Calculated properties

trigonal AgPdIO6 (P-31c) | r2SCAN meta-GGA | elastic tensor component C11: 227 GPa | elastic tensor component C12: 118 GPa | elastic tensor component C13: 53.6 GPa | elastic tensor component C33: 76.6 GPa | elastic tensor component C44: 16.8 GPa | elastic tensor component C15: 1.8 GPa